Calculated properties

rutile HfO2 was studied in HSE06 hybrid DFT, where its volume of the conventional unit cell (6 atoms) equals 75.48 Å³.

M-type LuTaO4 (C2/c, no. 15) was studied in HSE06 hybrid DFT, where its volume of the conventional unit cell equals 285.3 Å³ and its number of atoms in the cell equals 24.

CdPbMg2O4 (Pmm2, no. 25) was studied in r2SCAN+rVV10, where its volume of the conventional unit cell (8 atoms) equals 127.8 Å³ and its volume per atom equals 15.98 Å³.

Ir3In (Pm-3m, no. 221) was studied in DFT (PBEsol), where its volume of the conventional unit cell equals 60.85 Å³, its number of formula units Z equals 1 and its volume per atom equals 15.21 Å³.

Within PET-MAD-S 1.6 (machine-learned potential), BaMg2Pb (P4/mmm, no. 123) is found to have a volume of the conventional unit cell of 127.9 Å³ and a number of formula units Z of 1.

Within r2SCAN meta-GGA, CoNiCu (P4mm) is found to have a volume of the conventional unit cell of 65.64 Å³ and a number of atoms in the cell of 6.

Within r2SCAN meta-GGA, SnTaN2 (P6_3/mmc, no. 194) is found to have a volume of the conventional unit cell (8 atoms) of 110.1 Å³.

Hf2NbCN (R3m, no. 160) was studied in DFT (PBEsol), where its volume of the conventional unit cell (hexagonal axes) equals 201.9 Å³ and its number of formula units Z equals 3.

Within PET-OMat-S (machine-learned potential), Nb4C4N (Cm) is found to have a volume of the conventional unit cell of 218.8 Å³ and a number of atoms in the cell of 18.

VRh (P4/mmm, no. 123) was studied in r2SCAN meta-GGA, where its volume of the conventional unit cell (2 atoms) equals 26.79 Å³.

CuF3 (C2/m, no. 12) was studied in HSE06+D3(BJ), where its volume of the conventional unit cell (Z = 4) equals 196.4 Å³.

Within r2SCAN+rVV10, Cs2CdPdBr6 (Fm-3m, no. 225) is found to have a volume of the conventional unit cell (Z = 4) of 1250 Å³ and a volume per atom of 31.25 Å³.

KTiF5 (Imma, no. 74) was studied in DFT (PBEsol), where its volume of the conventional unit cell equals 441.0 Å³ and its number of atoms in the cell equals 28.

CO2 (P6_222, no. 180) was studied in DFT-LDA, where its volume of the conventional unit cell (9 atoms) equals 70.88 Å³.

Within optB86b-vdW, Sn2SeBr2 (R-3m, no. 166) is found to have a volume of the conventional unit cell (hexagonal axes) of 467.2 Å³ and a number of formula units Z of 3.

MgRhNi2C (P4/mmm, no. 123) was studied in DFT (PBEsol), where its volume of the conventional unit cell (5 atoms) equals 57.39 Å³ and its volume per atom equals 11.48 Å³.

RbInMo2O8 (P-3m1) was studied in r2SCAN meta-GGA, where its volume of the conventional unit cell (Z = 1) equals 225.6 Å³.

Within SevenNet-0 (machine-learned potential), LaFeGe3 (I4mm, no. 107) is found to have a volume of the conventional unit cell (10 atoms) of 191.3 Å³.

AgCu2Sn (P3m1, no. 156) was studied in DFT (PBEsol), where its volume of the conventional unit cell (Z = 1) equals 65.37 Å³.

Within r2SCAN meta-GGA, CsHoF4 (C2/m, no. 12) is found to have a volume of the conventional unit cell (Z = 4) of 481.4 Å³.

Fe5Pt4 (I4/mmm, no. 139) was studied in r2SCAN meta-GGA, where its volume of the conventional unit cell equals 248.2 Å³ and its number of formula units Z equals 2.

Mg4ZnSe2Te3 (R3m) was studied in DFT-LDA, where its volume of the conventional unit cell (hexagonal axes) equals 870.9 Å³, its number of formula units Z equals 3 and its volume per atom equals 29.03 Å³.

TaPtAl2 (Pmc2_1, no. 26) was studied in PET-OMat-S (machine-learned potential), where its volume of the conventional unit cell equals 128.6 Å³ and its number of atoms in the cell equals 8.

HfTiAg2 (P4mm, no. 99) was studied in r2SCAN+SOC, where its volume of the conventional unit cell equals 72.25 Å³ and its number of formula units Z equals 1.